Computed values

compound  space group  system  functional  phonon frequency at 50% of cumulative κ_lat (grain size 100 nm) [cm^-1]  phonon frequency at 90% of cumulative κ_lat (grain size 100 nm) [cm^-1]
yavapaiite-type BaGe(PO4)2  -  T = 600 K  DFT-r2SCAN  122  450
Rh2O3(II)-type Fe2O3  -  T = 600 K  r2SCAN+U  98  263
Mo2SeS3  P-6m2, #187  T = 300 K  r2SCAN+rVV10  114  178
Sr2CuO2Br  R-3m, #166  T = 300 K  DFT-r2SCAN  68  141
Ba2YVO6  Fm-3m  at 300 K  DFT-r2SCAN  140  226
MgZn2Se3  Cc, #9  T = 300 K  DFT-r2SCAN  55  112
FeCrF6  R-3, #148  T = 300 K  r2SCAN+U  95  311
Co2Pt2O7  Fd-3m, #227  T = 600 K  r2SCAN+U  79  309